Calculated properties

WMoS4 (space group Cm) | PET-OMat-S+D3(BJ) (machine-learned potential) | cell volume V (12 atoms): 210.9 Å³ | volume per atom: 17.57 Å³
Y4GaTe3 (space group Cmmm) | r2SCAN+rVV10 | unit-cell volume (16 atoms): 455.2 Å³
cobalt oxyhydroxide (space group Pca21) | r2SCAN | unit cell volume (16 atoms): 109.3 Å³
In3GaP3Sb (space group Amm2) | r2SCAN | unit cell volume (16 atoms): 423.4 Å³
Zn3S2Se (space group Imm2) | Stillinger-Weber (force field) | cell volume V (Z = 2): 252.2 Å³ | volume per atom: 21.02 Å³
cubic gallium phosphide | PBE | cell volume V: 166.7 Å³ | number of formula units Z: 4
BaSrGe2 (space group Pmc21) | r2SCAN | unit cell volume: 246.2 Å³ | number of formula units Z: 2
silver thioarsenate (space group Pmn21) | r2SCAN+rVV10 | unit cell volume (16 atoms): 348.6 Å³
CsCl-type InY | rev-vdW-DF2 | unit-cell volume (2 atoms): 52.00 Å³
CoP (space group P63/mmc) | r2SCAN+rVV10 | cell volume (Z = 2): 46.64 Å³
Au2Ni3Sn2 (space group R-3m) | r2SCAN | volume of the conventional unit cell (hexagonal axes, 21 atoms): 329.8 Å³
YGa4 (space group Imma) | r2SCAN | unit cell volume: 373.6 Å³ | number of atoms in the cell: 20
CrSeTe (space group P3m1) | rev-vdW-DF2 | unit-cell volume (Z = 1): 67.85 Å³
Rb2GeF4Br2 (space group I4/mmm) | HSE12s | volume of the unit cell: 458.0 Å³ | number of atoms in the cell: 18 | volume per atom: 25.44 Å³
PbLa31O32Se8S16 (space group Pmm2) | r2SCAN | unit-cell volume: 3613 Å³ | number of formula units Z: 2
Mg4Se3S (space group Pm-3m) | PET-OMAD-S (machine-learned potential) | unit cell volume: 156.2 Å³ | number of formula units Z: 1 | volume per atom: 19.53 Å³
ThNiAl (space group P-62m) | r2SCAN | cell volume (Z = 3): 174.0 Å³ | volume per atom: 19.33 Å³
CaS2 (space group Immm) | HSE06 | conventional cell volume (6 atoms): 141.2 Å³
Sn2O3 (space group R-3) | r2SCAN | unit cell volume (hexagonal axes): 532.2 Å³ | number of atoms in the cell: 30
Cs2TaBr2Cl2I2 (space group Fmmm) | r2SCAN+SOC | unit cell volume: 1357 Å³ | number of atoms in the cell: 36
MoCo2 (space group Fd-3m) | r2SCAN (remark: doubtful) | unit cell volume: 296.1 Å³ | number of atoms in the cell: 24
spinel Er2CdS4 | vdW-DF-cx | unit cell volume: 1361 Å³ | number of atoms in the cell: 56
CuAu-ordered GaAlAs2 (space group P-4m2) | optB86b-vdW | unit cell volume (4 atoms): 92.52 Å³
Co2PtNi9 (space group P-3m1) | MACE-MPA-0 (machine-learned potential) | cell volume V: 137.0 Å³ | number of formula units Z: 1